Calculated properties

PBEsol+DMFT run on YPtPdIn in F4̄3m, no. 216 finished: Sommerfeld parameter γ = 4.528 mJ/(mol K²)
PBEsol+DMFT run on YTi₂N₃ in I4/mmm, no. 139, (001) biaxial strain, ε = -1% finished: Sommerfeld parameter γ = 6.324 mJ/(mol K²)
PBEsol+DMFT run on Co₅Fe₂ in C2/m, no. 12 finished: Sommerfeld parameter γ = 85.61 mJ/(mol K²)
PBEsol+DMFT run on TiIr in Cmcm, no. 63 finished: Sommerfeld parameter γ = 4.730 mJ/(mol K²)
PBEsol+DMFT run on Cu₂Ga₂S₅ in P6₃/mmc, no. 194 finished: Sommerfeld parameter γ = 7.569 mJ/(mol K²)
PBEsol+DMFT run on Ni₂Ag₃ in R3̄m, no. 166 finished: Sommerfeld parameter γ = 22.920 mJ/(mol K²)
PBEsol+DMFT run on ZrTiPd in I4mm, no. 107, (110) slab, slab thickness = 11.2 Å finished: Sommerfeld parameter γ = 7.455 mJ/(mol K²)
PBEsol+DMFT run on NbPd in P4/mmm, no. 123, (110) slab, slab thickness = 7.9 Å finished: Sommerfeld parameter γ = 6.620 mJ/(mol K²)